Calculated properties

## LiOH (P4/nmm), Mn substituting for Li, 1 in 16
DFT-LDA results
total spin magnetic moment of the cell: 4 μ_B
maximum site-projected spin moment: 3.365 μ_B

## monoclinic ordered Sn0.375Si0.125Ge0.5 (Cm), V_Sn⁰ (site 3 of 3), 32 atoms/cell
r2SCAN+rVV10 results
remark: doubtful
total spin magnetic moment of the cell: 0.370 μ_B
maximum site-projected spin moment: 0.048 μ_B

## cubic WO3, F_O, 1 out of 24
DFT (PBE) results
remark: doubtful
total spin magnetic moment of the cell: 0.000 μ_B
maximum site-projected spin moment: 0.000 μ_B

## ScAl3N4 (P3m1), Si substituting for Al (site 1 of 3), 1 in 12
DFT (PBEsol) results
remark: doubtful
total spin magnetic moment of the cell: 0.124 μ_B
maximum site-projected spin moment: 0.011 μ_B

## tetragonal SnHf2Ba3O9 (P4/mmm), N_O (site 2 of 4), dopant: N, 11.1%
PW91 results
total spin magnetic moment of the cell: 1 μ_B
maximum site-projected spin moment: 0.378 μ_B